Ba2CoF6 (space group I4/mmm); hybrid DFT (HSE06); optical dielectric constant 2.46; refr. index 1.57; refractive index anisotropy (Δn) 0.011; electronic zero-frequency reflectivity R(0) 0.049; optical polarizability 10.6 Å³ per formula unit
CrSrP$_{2}$O$_{7}$ (space group P2$_{1}$/c, No. 14); r²SCAN+U and PBEsol+U; optical dielectric constant 3.00; ε$_{0}$ − ε$_{∞}$ 4.30; refr. index 1.73; refractive index anisotropy (Δn) 0.031; electronic zero-frequency reflectivity R(0) 0.072; optical polarizability 13.5 Å³ per formula unit
Zn$_{3}$Ca$_{4}$F$_{14}$ (space group P$\bar{6}$2m, No. 189); hybrid DFT (HSE06); optical dielectric constant 2.28; refr. index 1.51; refractive index anisotropy (Δn) 0.007; electronic zero-frequency reflectivity R(0) 0.041; optical polarizability 17.8 Å³ per formula unit
WMgSrBaO$_{6}$ (space group F$\bar{4}$3m, No. 216); DFT (r2SCAN); optical dielectric constant 4.14; ε$_{0}$ − ε$_{∞}$ 21.1; refr. index 2.03; refractive index anisotropy (Δn) 0.000; electronic zero-frequency reflectivity R(0) 0.116; optical polarizability 15.7 Å³ per formula unit
Tl2LaP2S7 (space group C2/m); r²SCAN and r²SCAN+rVV10 (remark: has imaginary modes); optical dielectric constant 5.66; refr. index 2.38; refractive index anisotropy (Δn) 0.132; electronic zero-frequency reflectivity R(0) 0.167; optical polarizability 43.8 Å³ per formula unit; largest ω$_{LO}$ among the polar modes 633 cm⁻¹
Th$_{7}$CeO$_{16}$ (space group Fmmm, No. 69); DFT (r2SCAN); optical dielectric constant 4.83; wavenumber of the lowest optical phonon at the Γ point 96 cm⁻¹; maximum phonon frequency ω$_{max}$ at Γ (with NAC) 593 cm⁻¹
La2BiO5 (space group C2); hybrid DFT (HSE06); optical dielectric constant 4.37; refr. index 2.09; refractive index anisotropy (Δn) 0.077; electronic zero-frequency reflectivity R(0) 0.124; optical polarizability 17.1 Å³ per formula unit
zincblende magnesium telluride; hybrid DFT (HSE06); optical dielectric constant 4.99; refr. index 2.23; refractive index anisotropy (Δn) 0.000; electronic zero-frequency reflectivity R(0) 0.146; optical polarizability 9.10 Å³ per formula unit
AgPtF5 (space group C2/c); hybrid DFT (HSE06); optical dielectric constant 2.87; refr. index 1.69; refractive index anisotropy (Δn) 0.108; electronic zero-frequency reflectivity R(0) 0.066; optical polarizability 10.1 Å³ per formula unit
Ti$_{3}$Cr$_{2}$La$_{2}$Ba$_{3}$O$_{15}$ (space group Cmmm, No. 65); r²SCAN+U and HSE06 (remark: has imaginary modes); optical dielectric constant 5.26; refr. index 2.29; refractive index anisotropy (Δn) 0.021; electronic zero-frequency reflectivity R(0) 0.154; optical polarizability 43.2 Å³ per formula unit; largest ω$_{LO}$ among the polar modes 756 cm⁻¹
Y$_{13}$Gd$_{3}$O$_{24}$ (space group C2, No. 5); r²SCAN and HSE06; optical dielectric constant 3.54; ε$_{0}$ − ε$_{∞}$ 9.26; refr. index 1.88; refractive index anisotropy (Δn) 0.001; electronic zero-frequency reflectivity R(0) 0.094; optical polarizability 66.1 Å³ per formula unit
Cd$_{4}$CsAs$_{3}$ (space group P4/mmm, No. 123); r²SCAN and r²SCAN+rVV10; optical dielectric constant 10.8; ε$_{0}$ − ε$_{∞}$ 11.6; refr. index 3.28; refractive index anisotropy (Δn) 0.533; electronic zero-frequency reflectivity R(0) 0.284; optical polarizability 39.9 Å³ per formula unit
colquiriite LiCAF; hybrid DFT (HSE06); optical dielectric constant 1.95; refr. index 1.39; refractive index anisotropy (Δn) 0.001; electronic zero-frequency reflectivity R(0) 0.027; optical polarizability 5.95 Å³ per formula unit [observed: refractive index = 1.39 (trigonal, single crystal, average index)]
KP4N7 (space group Pnma); hybrid DFT (HSE06); optical dielectric constant 3.74; refr. index 1.93; refractive index anisotropy (Δn) 0.017; electronic zero-frequency reflectivity R(0) 0.101; optical polarizability 16.1 Å³ per formula unit
TiInF$_{5}$ (space group Immm, No. 71); r²SCAN+U (remark: has imaginary modes); optical dielectric constant 2.90; refr. index 1.70; refractive index anisotropy (Δn) 0.094; electronic zero-frequency reflectivity R(0) 0.068; optical polarizability 12.4 Å³ per formula unit; largest ω$_{LO}$ among the polar modes 734 cm⁻¹
PdMnTeO$_{6}$ (space group P$\bar{3}$1c, No. 163); hybrid DFT (HSE06); optical dielectric constant 5.51; refr. index 2.35; refractive index anisotropy (Δn) 0.420; electronic zero-frequency reflectivity R(0) 0.162; optical polarizability 15.0 Å³ per formula unit
CrGaO$_{3}$ (space group C2/c, No. 15); hybrid DFT (HSE06); optical dielectric constant 4.09; refr. index 2.02; refractive index anisotropy (Δn) 0.107; electronic zero-frequency reflectivity R(0) 0.114; optical polarizability 6.38 Å³ per formula unit
strontium carbonate (space group P2$_{1}$/m, No. 11); DFT (r2SCAN); optical dielectric constant 2.62; ε$_{0}$ − ε$_{∞}$ 4.67; refr. index 1.62; refractive index anisotropy (Δn) 0.177; electronic zero-frequency reflectivity R(0) 0.056; optical polarizability 5.58 Å³ per formula unit [observed: SrCO3 (Pnma): refractive index = 1.61 (at 589 nm); SrCO3 (strontianite, Pnma): size of the birefringence = 0.148 (at 589 nm)]
TaYbBa$_{2}$O$_{6}$ (space group Fm$\bar{3}$m, No. 225); hybrid DFT (HSE06); optical dielectric constant 4.11; refr. index 2.03; refractive index anisotropy (Δn) 0.000; electronic zero-frequency reflectivity R(0) 0.115; optical polarizability 18.0 Å³ per formula unit
gamma-yttrium disilicate; DFT (r2SCAN); optical dielectric constant 3.09; ε$_{0}$ − ε$_{∞}$ 6.09; refr. index 1.76; refractive index anisotropy (Δn) 0.055; electronic zero-frequency reflectivity R(0) 0.075; optical polarizability 13.9 Å³ per formula unit [observed: Y2Si2O7 (phase not stated): refractive index = 1.738 (at 589 nm, middle principal value)]